{"compound": "BeZn3S3Se", "space_group": "R3m", "method": "PET-OMAD-S (machine-learned potential)", "conventional cell volume (hexagonal axes, Z = 3) [Å³]": 449.0}
{"compound": "PbGe4SeSTe3", "space_group": "Cm", "method": "PBEsol", "conventional cell volume (40 atoms) [Å³]": 1008}
{"compound": "CuOCl", "space_group": "Pmmn", "method": "HSE06+D3", "conventional cell volume (6 atoms) [Å³]": 89.58}
{"compound": "KHgCl3", "space_group": "Pm-3m", "method": "SevenNet-l3i5 (machine-learned potential)", "conventional cell volume (Z = 1) [Å³]": 152.3, "volume per atom [Å³]": 30.47}
{"compound": "Pt4CuAgGa2", "space_group": "Cmmm", "method": "vdW-DF3-opt2", "conventional cell volume (16 atoms) [Å³]": 235.6, "volume per atom [Å³]": 14.73}
{"compound": "Ca3Al8ZrO16", "space_group": "Cm", "method": "r2SCAN", "conventional cell volume (Z = 2) [Å³]": 575.7}
{"compound": "AuF2 (gold difluoride)", "space_group": "Cmce", "method": "r²SCAN+D3(BJ)", "conventional cell volume (12 atoms) [Å³]": 182.4, "volume per atom [Å³]": 15.20}
{"compound": "PtPd2In3", "space_group": "P4/mmm", "method": "rVV10", "conventional cell volume (6 atoms) [Å³]": 111.9, "volume per atom [Å³]": 18.65}